First-principles data

At the r²SCAN level, TaTiSi3C5 in Cm (-2% uniaxial strain along [001]) shows an electronic density of states near the Fermi level (within about 0.2 eV) of 0.177 states/eV per atom, an E_strain of 5.425 meV/atom and an applied uniaxial stress (σ > 0 for tension) of -7.256 GPa. According to r2SCAN+rVV10+SOC, the Ir-Ag-Cu-Ga compound IrAgCuGa in F-43m, no. 216 has an electronic density of states near the Fermi level (within about 0.2 eV) of 0.353 states/eV per atom and a ⟨vF⟩ of 7.310 10⁵ m/s. At the r²SCAN level, CuAl6 in C2/m (at 15 GPa) shows an electronic density of states near the Fermi level (within about 0.2 eV) of 0.275 states/eV per atom. At the GGA-PBEsol level, the Ta-W compound TaW2 in Fd-3m, no. 227 shows an electronic density of states near the Fermi level (within about 0.2 eV) of 0.921 states/eV per atom, a Voigt–Reuss–Hill shear modulus of 87.78 GPa, a VRH-averaged elastic modulus E of 237.8 GPa, an elastic stiffness c11 of 361.7 GPa, an elastic stiffness c12 of 228.3 GPa and an elastic stiffness c44 of 105.5 GPa. At the MS1 level, the Ru-Co-Cu compound RuCo3Cu in R3m, no. 160 shows an electronic density of states near the Fermi level (within about 0.2 eV) of 0.849 states/eV per atom, a degree of spin polarisation around EF of -17.88 % and a largest single-site spin moment (m_max) of 1.776 Bohr magnetons. According to WC, ScPdCuGe2 (scandium palladium copper germanide) in I-4m2, no. 119 (-2.4% equibiaxial strain in (001)) has an electronic density of states near the Fermi level (within about 0.2 eV) of 0.379 states/eV per atom, an E_strain of 8.890 meV/atom and an avg. in-plane stress (+ = tension) of -3.606 GPa. At the OFR2 level, the Cu-Au-In compound Cu5AuIn2 in I4/mmm, no. 139 (at the lattice parameters of Pd5AuIn2) shows an electronic density of states near the Fermi level (within about 0.2 eV) of 0.322 states/eV per atom. According to BLYP, the Ru-Rh-Al compound Ru2RhAl3 in Cmmm, no. 65 has an electronic density of states near the Fermi level (within about 0.2 eV) of 0.680 states/eV per atom. According to r2SCAN+rVV10, the La-Ni-Ga compound La2Ni2Ga in C2/c, no. 15 has an electronic density of states near the Fermi level (within about 0.2 eV) of 0.663 states/eV per atom. At the WC level, the Ta-Nb-W compound TaNbW2 in Fm-3m, no. 225 shows an electronic density of states near the Fermi level (within about 0.2 eV) of 0.687 states/eV per atom and a ⟨vF⟩ of 7.142 10⁵ m/s. At the DFT-LDA level, YNiGe3 (yttrium nickel germanide) in Cmmm, no. 65 shows an electronic density of states near the Fermi level (within about 0.2 eV) of 0.303 states/eV per atom. At the WC level, CrPt4 in I4/m (remark: not the ground state) shows an electronic density of states near the Fermi level (within about 0.2 eV) of 1.508 states/eV per atom, a degree of spin polarisation around EF of 21.17 % and a largest single-site spin moment (m_max) of 2.315 Bohr magnetons. At the GGA-PBEsol level, Zr6GaP2 in P-62m (remark: doubtful: the average over energy may be far from the value at the Fermi level itself, and can even change the other way) shows an electronic density of states near the Fermi level (within about 0.2 eV) of 0.402 states/eV per atom. At the GGA-PBEsol level, Pd3Si2 (palladium silicide) in R-3m, no. 166 (+1.2% equibiaxial strain in (0001)) shows an electronic density of states near the Fermi level (within about 0.2 eV) of 0.487 states/eV per atom and an avg. in-plane stress (+ = tension) of 2.871 GPa. At the GGA-PBEsol level, the Au-Sn compound AuSn2 in Pnnm, no. 58 (+3% equibiaxial strain in (010)) shows an electronic density of states near the Fermi level (within about 0.2 eV) of 0.453 states/eV per atom, an E_strain of 7.519 meV/atom and an avg. in-plane stress (+ = tension) of 0.554 GPa. At the GGA-PBEsol level, α-MoB2 (+1% uniaxial deformation along [1-100], cell otherwise fixed) shows an electronic density of states near the Fermi level (within about 0.2 eV) of 0.490 states/eV per atom, a ⟨vF⟩ of 6.484 10⁵ m/s, an E_strain of 1.558 meV/atom and an applied uniaxial stress (σ > 0 for tension) of 5.966 GPa. At the DFT-LDA level, the U-Co-Ga compound UCoGa5 in P4/mmm, no. 123 (+1% equibiaxial strain in (001)) shows an electronic density of states near the Fermi level (within about 0.2 eV) of 0.610 states/eV per atom, an E_strain of 2.292 meV/atom and an avg. in-plane stress (+ = tension) of 2.312 GPa. According to r2SCAN+rVV10, PtIrGe2Si2 in R-3m, no. 166 has an electronic density of states near the Fermi level (within about 0.2 eV) of 0.199 states/eV per atom. According to r²SCAN, CuSbAs2 in I-42d has an electronic density of states near the Fermi level (within about 0.2 eV) of 0.094 states/eV per atom. At the PBEsol+SOC level, Ni2C in I4/mcm shows an electronic density of states near the Fermi level (within about 0.2 eV) of 0.410 states/eV per atom. According to r²SCAN, the (110) surface of Mg-Ru-Ni-Al compound MgRuNiAl in F-43m, no. 216 (4.2 Å thick) has an electronic density of states near the Fermi level (within about 0.2 eV) of 1.214 states/eV per atom. At the r²SCAN level, the Rh-Pt-Zn compound RhPt2Zn3 in P4/mmm, no. 123 shows an electronic density of states near the Fermi level (within about 0.2 eV) of 0.211 states/eV per atom, a direction-averaged ωp of 5.250 eV, a Drude ħω_p (ab-plane component) of 5.420 eV, an ωp ∥ c of 4.894 eV, an orientationally averaged ρλ figure of merit of 17.00 10⁻¹⁶ Ω m² and an in-plane ρλ product of 15.20 10⁻¹⁶ Ω m². At the GGA-PBEsol level, the Mo-Ir-Pt compound Mo2IrPt5 in Amm2, no. 38 shows an electronic density of states near the Fermi level (within about 0.2 eV) of 0.841 states/eV per atom. At the N12 level, V3Rh3Co2 in Immm (at 12 GPa) shows an electronic density of states near the Fermi level (within about 0.2 eV) of 1.134 states/eV per atom, a degree of spin polarisation around EF of -1.52 % and a largest single-site spin moment (m_max) of 0.343 Bohr magnetons.